Task: estimate the r²SCAN result for Ga7Co5Y (Imm2, no. 44).
Answer: nearest-neighbour Co–Co distance 2.41 Å, Co–Ga nearest-neighbor distance 2.44 Å, nearest-neighbour Ga–Ga distance 2.62 Å and Y–Ga nearest-neighbor distance 2.87 Å